[HSE] non-crystalline Al40O60, F on the O site (remark: this method failed its lab check; a learned potential made the glass; the carrier often lies away from the defect): standard deviation over sites of the transition level above valence band (0/-1) = 0.69 eV, standard deviation over sites of the transition level above valence band (+1/-1) = 0.46 eV
[HSE] non-crystalline O66.67Ti33.33, Li at an interstitial site (remark: this method failed its lab check; a learned potential made the glass; the carrier often lies away from the defect): standard deviation over sites of the transition level above valence band (+1/0) = 0.07 eV
[HSE] non-crystalline Hf33.33O66.67, Yb on the Hf site (remark: this method failed its lab check; a learned potential made the glass): standard deviation over sites of the transition level above valence band (0/-1) = 0.10 eV, standard deviation over sites of the transition level above valence band (-1/-2) = 0.35 eV